Computed values

Formula; Space group; Theory; Result
Zn3Al7; C2/m, No. 12; r²SCAN; "cell volume V 312.4 Å³; number of formula units Z 2"
Sc4Ti3O12; R3m, No. 160; r²SCAN; unit cell volume (hexagonal axes, 57 atoms) 682.9 Å³
PuNbO6; R-3, No. 148; r2SCAN+U; "unit-cell volume (hexagonal axes) 343.0 Å³; number of formula units Z 3"
H2TaNbO6; R-3, No. 148; r²SCAN; "unit cell volume (hexagonal axes, 30 atoms) 267.7 Å³; volume per atom 8.923 Å³"
Li3Ti3V5Co8Si8; Pmm2; r²SCAN; "volume of the unit cell 334.3 Å³; number of atoms in the cell 27"
Ag4SiGeS6; Cm, No. 8; HISS; "unit cell volume (24 atoms) 521.9 Å³; volume per atom 21.75 Å³"
Ga2SeSTe; Cc; PET-OMAD-S (machine-learned potential); "cell volume V 532.9 Å³; number of atoms in the cell 20"
InAlAsSb; Pmm2, No. 25; PBE+D3(BJ); "cell volume V 115.1 Å³; number of formula units Z 1"
bcc Ru; -; LDA; "unit-cell volume 27.22 Å³; number of atoms in the cell 2"
K2AgAs; Cmcm, No. 63; r2SCAN+rVV10; "unit cell volume 463.4 Å³; number of atoms in the cell 16"
Tm6ReO12; R-3, No. 148; r²SCAN; "unit cell volume (hexagonal axes) 727.3 Å³; number of formula units Z 3"
Th2MnAl3; P63/mmc, No. 194; r²SCAN; "unit cell volume (Z = 2) 255.1 Å³; volume per atom 21.26 Å³"
MoCo3Pt4; I4/mmm, No. 139; LAK; unit cell volume (Z = 2) 232.6 Å³
berthierite (FeSb2S4); -; vdW-DF3-opt2; volume of the conventional unit cell (Z = 4) 548.8 Å³
Au3AlSn2; Pm, No. 6; r²SCAN; unit cell volume (Z = 1) 122.1 Å³
CsTlRuCl6; P312, No. 149; r2SCAN+rVV10; "conventional cell volume 291.5 Å³; number of formula units Z 1"
corundum-type Mg4Ta2O9; P-3c1; vdW-DF-cx; "unit cell volume 326.1 Å³; number of atoms in the cell 30"
Sr13Ni2Zn4; Immm, No. 71; r²SCAN; "unit cell volume 1529 Å³; number of formula units Z 2"
Na4RuIrO6; C2; vdW-DF-cx; unit-cell volume (24 atoms) 272.4 Å³
beta-tin Si; I41/amd; LDA; "unit cell volume 59.51 Å³; number of atoms in the cell 4; volume per atom 14.88 Å³"
Li3Be2I7; Cmce, No. 64; r2SCAN+rVV10; unit-cell volume (48 atoms) 1453 Å³
NaZn2InS4; R-3m, No. 166; r²SCAN; "unit cell volume (hexagonal axes) 489.6 Å³; number of atoms in the cell 24; volume per atom 20.40 Å³"
FeV2SbO8; Imm2, No. 44; r2SCAN+U; "unit cell volume 250.6 Å³; number of formula units Z 2"
Cm(OH)2Cl; P21/m, No. 11; r²SCAN; cell volume (12 atoms) 149.9 Å³